At the DFT-r2SCAN level, Ca4Ag2Zn (R-3m) shows a PDOS(E_F) of calcium 3d orbitals per eV per atom of Ca of 0.91, a PDOS(E_F) of silver 4d orbitals per eV per atom of Ag of 0.034 and a PDOS(E_F) of zinc 3d orbitals per eV per atom of Zn of 0.005.

At the DFT-r2SCAN level, SrCaSn4 (F-43m) shows a Fermi-level DOS including spin-orbit effects of 0.21 per eV per atom.

At the DFT-r2SCAN level, FeB4 on ZnO(000-1) shows an interface energy E_int of 1.93 J/m2.

At the DFT (LDA) level, Ti3Ta2AlC2 (P3m1) shows a DOS within ~0.2 eV of E_F of 0.685 states/eV per atom.

At the r²SCAN+SOC level, CaInF5 (C2/c) shows a spin-splitting energy ΔE (VB) of 0.00 meV, a spin-splitting parameter α of the valence band of 0.00 eV Å, a spin splitting Δ_CB of 0.00 meV and a conduction-band spin-splitting coefficient α of 0.00 eV Å.

According to DFT-r2SCAN, Ti₃Ga on SiGe(110) has an interface energy E_int of 0.18 J/m2.

At the DFT-HSE06 level, hexagonal ZrO (+1.6% uniaxial strain along [1-100], other dimensions held) shows a computed E_gap of 0.00 eV.

According to DFT-HSE06, F on O's site next to F on O's site in alpha-Al2O3 (R-3c) (remark: shallow levels aren't counted) has a maximum stable defect charge q of 2 e and a minimum stable defect charge q of -2 e.